Simulation summary

- ReC (space group P6̄m2, #187): DFT (r2SCAN) atomic volume 10 Å3/atom
- AgBiF₄ (space group I4₁/amd, #141): r2SCAN+rVV10 ΔHf -2.1 eV per atom
- Ti₂NbVN₄ (space group Cmmm, #65): r2SCAN+D3(BJ)-ATM+SOC electronic DOS in a window of about ±0.2 eV centered on the Fermi energy 0.497 states/eV per atom
- Fe₂TaTe₄ (space group P4̄2m, #111): DFT (r2SCAN) ρ 6.02 g/cc, E_compound − E_competing phases 80 meV/atom, E_coh per atom 3.96 eV per atom, DOS at EF 0.60 per eV per atom